Calculated properties

tetragonal Hf3MoC4 (I4/mmm) by HISS -> unit cell volume (16 atoms) 186.8 Å³, volume per atom 11.67 Å³
C49 ZrSi2 by r²SCAN+rVV10 -> unit cell volume (12 atoms) 199.8 Å³, volume per atom 16.65 Å³
monoclinic MgAg2SnTe3Se (Cm) by DFT (PBEsol) -> volume of the unit cell (16 atoms) 497.7 Å³
cubic CsLiWO4 (F-43m) by PBE+U -> unit-cell volume (28 atoms) 626.2 Å³
tetragonal K2MnI5Br (I4mm) by HSE06 hybrid DFT -> conventional cell volume (18 atoms) 705.0 Å³
triclinic ordered MoSe1.5Te0.25S0.25 (P1) by r²SCAN+D3(BJ) -> volume of the unit cell (12 atoms) 259.3 Å³, volume per atom 21.61 Å³
Ba2YAlPo5 (Cmc21) by r2SCAN meta-GGA -> unit cell volume (36 atoms) 1399 Å³
wurtzite HgTe by WC -> unit-cell volume (Z = 2) 138.6 Å³
monoclinic Sn3Ge2S5Se5 (Cm) by r²SCAN+D3(BJ) -> unit-cell volume 700.8 Å³, number of formula units Z 2
monoclinic AlMoO4 (C2/m) by r2SCAN meta-GGA -> unit cell volume (Z = 4) 236.2 Å³
monoclinic InRhCl6 (C2) by r²SCAN+rVV10 -> unit cell volume 385.3 Å³, number of atoms in the cell 16, volume per atom 24.08 Å³
trigonal TaWMoP3 (P3m1) by PET-OMat-S (machine-learned potential) -> unit-cell volume (Z = 1) 89.93 Å³, volume per atom 14.99 Å³
orthorhombic Ta2VC3 (Immm) by DFT (PBEsol) -> cell volume 124.4 Å³, number of formula units Z 2, volume per atom 10.37 Å³
C3Si (R3m) by r2SCAN meta-GGA -> volume of the unit cell (hexagonal axes) 97.26 Å³, number of atoms in the cell 12, volume per atom 8.105 Å³
CsCl-type ScAg by MACE-MPA-0 (machine-learned potential) -> unit-cell volume (2 atoms) 40.89 Å³
orthorhombic SrPd2AsP3 (Imm2) by MACE-MPA-0 (machine-learned potential) -> unit cell volume 293.8 Å³, number of formula units Z 2, volume per atom 20.98 Å³
tetragonal CuSn3O4 (P4mm) by DFT-LDA -> unit cell volume 123.5 Å³, number of atoms in the cell 8, volume per atom 15.44 Å³
AuInMoS4 (P-1) by r²SCAN+rVV10 -> unit-cell volume (56 atoms) 1225 Å³
rhombohedral ZrSiC2 (R3m) by DFT-LDA -> cell volume V (hexagonal axes) 155.4 Å³, number of formula units Z 3
orthorhombic CoNiInSb (Pmma) by DFT-LDA (remark: doubtful) -> volume of the conventional unit cell (8 atoms) 129.3 Å³
orthorhombic CeMnSi2 (Cmcm) by r2SCAN meta-GGA -> unit-cell volume 298.6 Å³, number of atoms in the cell 16
monoclinic TiPtSe4 (P2/m) by PBE+D3(BJ) -> volume of the conventional unit cell 124.3 Å³, number of atoms in the cell 6, volume per atom 20.72 Å³
trigonal Pb2(BO3)(NO3) (P3) by r²SCAN+rVV10 -> cell volume 150.1 Å³, number of formula units Z 1
trigonal Ba3SrTaNbO9 (P3m1) by PW91 -> cell volume 240.7 Å³, number of formula units Z 1, volume per atom 16.04 Å³